r2SCAN gives O4 Se3 Sm4 (Amm2, orthorhombic) (remark: 4f levels left out) a density of 7.09 g/cm³. Experiment gives O4 Se3 Sm4 (phase not stated) a density of 7.22 g/cm³ (X-ray density).
HSE06 + SOC predicts that electrons as charge carriers in ordered AgSn<sub>0.5</sub>Ge<sub>0.5</sub>S<sub>2</sub> (Pmn2<sub>1</sub>, orthorhombic) has a highest power factor over relaxation time (with a coefficient of at least 100 microvolt per K, 300 K) of 18 ×10¹⁰ W/(m K² s).
r2SCAN gives K<sub>4</sub>NaF<sub>6</sub> (potassium sodium fluoride) (R-3c, rhombohedral) a magnetic moment of 0.09 μB per atom.
r2SCAN predicts that MgPd6In (I4mm) has a unscreened plasma energy of free electrons of 3.77 eV, a least unscreened plasma energy over polarisations of 3.37 eV, a plasmonic quality −ε1/ε2 at 633 nm of 0.39, a sunlight absorbed by an opaque piece of 35 %, a daylight through a 10 nm film of 23 % and a width of hyperbolic range of 0.00 eV.
r2SCAN gives Y<sub>4</sub>RuSb (yttrium ruthenium antimonide) (C2/c, monoclinic) a mean Bader charge (Y) of 1.23 e, a mean Bader charge (Ru) of -2.72 e and a mean Bader charge (Sb) of -2.18 e.
r2SCAN gives the (112) surface of LaPd2Sb2 (P4/nmm) a surface energy of 0.74 J/m².
r2SCAN predicts that Zr4CuGe (I422) has an interband ε2 (3 eV) of 12 and an interband ε2 (5 eV) of 8.6.
r²SCAN+U gives PdCr<sub>2</sub>O<sub>6</sub> (palladium chromium oxide) (Pnnm, orthorhombic) a formation energy of -1.51 eV per atom.
r2SCAN gives LaMgGa intermetallic (Pnma, orthorhombic) an interband ε2 (0.5 eV) of 37, an interband ε2 (0.75 eV) of 24, an interband ε2 (1 eV) of 22, an interband ε2 (1.25 eV) of 25, an interband ε2 (1.5 eV) of 32 and an interband ε2 (2 eV) of 30.
MACE-MPA-0 (machine-learned potential) predicts that W<sub>2</sub>RuAl<sub>3</sub> intermetallic (P6<sub>3</sub>/mmc, hexagonal) has a bulk modulus of 228 GPa.
r2SCAN gives SrSc2O4 (Fd-3m) (at 600 K) a frequency below which heat is carried in 100 nm grains (50%) of 85 cm-1 and a frequency below which heat is carried in 100 nm grains (90%) of 258 cm-1.
MACE-MPA-0 (machine-learned potential) gives Ti<sub>2</sub>Mo<sub>5</sub> intermetallic (R-3m, rhombohedral) an elastic constant C44 of 109.2 GPa, a Poisson's ratio (Hill average) of 0.335, a longitudinal speed of sound in a polycrystal of 6.231 km/s, a transverse speed of sound in a polycrystal of 3.103 km/s and an elastic Debye temperature of 412.6 K.
r2SCAN predicts that ordered Hf<sub>0.5</sub>Zr<sub>0.5</sub>Si (P2<sub>1</sub>/m, monoclinic) has a states at Fermi level with spin-orbit coupling of 0.20 per eV per atom and a cohesive energy with spin-orbit coupling of 6.15 eV/atom.
TM predicts that SrPbMgH<sub>6</sub> (strontium lead magnesium hydride) (P3m1, trigonal) ([0001]–[1-100] shear strain: +3.6%) has a median energy of the optical transitions of 4.484 eV.
r2SCAN gives Sr<sub>3</sub>Ir<sub>2</sub>O<sub>9</sub> (strontium iridium oxide) (R-3c, rhombohedral) an electrons per atom (filled shells, Ir 5d) of 6.1, a band centre from the valence band top (filled shells, Ir 5d) of -5.05 eV, an electrons per atom (filled shells, O 2p) of 4.9 and a band centre from the valence band top (filled shells, O 2p) of -3.18 eV.
r²SCAN+rVV10 gives HgGa2Te2S2 (C2) a mean Bader charge (Hg) of 0.35 e, a mean Bader charge (Ga) of 1.00 e, a mean Bader charge (Te) of -0.33 e and a mean Bader charge (S) of -0.85 e.
r²SCAN+rVV10 predicts that Y2ScSb2 (P4/mbm) has a field gradient Vzz (Sb) of 3.54 ×10²¹ V/m², a field gradient's asymmetry (Sb) of 0.88, a quadrupole coupling size (Sb) of 46.5 MHz and a highest NQR line (Sb) of 12.5 MHz.
r²SCAN+rVV10 predicts that MgSn<sub>2</sub>Te<sub>3</sub> (magnesium tin telluride) (Fddd, orthorhombic) has an electrons per atom (filled shells, Sn 5s) of 1.9, a band centre from the valence band top (filled shells, Sn 5s) of -6.23 eV, an electrons per atom (filled shells, Sn 5p) of 1.9, an electrons per atom (filled shells, Te 5s) of 1.8, a band centre from the valence band top (filled shells, Te 5s) of -11.46 eV and an electrons per atom (filled shells, Te 5p) of 4.6.
MACE-MPA-0 (machine-learned potential) gives CuSi (copper silicide) (Immm, orthorhombic) a lowest optical phonon at the zone centre (negative if imaginary) of 78.97 cm⁻¹.
r2SCAN predicts that CoAl6 (Cmcm) has a volume of 14.7 Å³ per atom.
PBEsol predicts that Pb<sub>3</sub>CdSn<sub>2</sub>S<sub>6</sub> (lead cadmium tin sulfide) (Amm2, orthorhombic) has a formation energy of -0.51 eV per atom.
r2SCAN predicts that Mo substituting for Y in M-YTaO4 (C2/c) (1 in 8) has a net spin moment of the cell of 3 μB and a largest spin moment on one atom of 1.925 μB.
r2SCAN gives Ba<sub>2</sub>Cu<sub>2</sub>BiAs (barium copper bismuth arsenide) (P-6m2, hexagonal) (pressurized to 1 GPa) a density of states within about 0.4 eV of the Fermi level of 0.171 states/eV per atom.
r²SCAN+U gives Fe2 Ni1 O12 P3 (R-3c, rhombohedral) (T = 600 K) a median free path (heat carriers) of 10 nm, a median speed (heat carriers) of 3.5 km/s and a median lifetime (heat carriers) of 3.1 ps.